DFT-r2SCAN predicts that Sr2YNpO6 (P21/c) has a unit cell volume of 304.8 Å³ and a number of atoms in the cell of 20.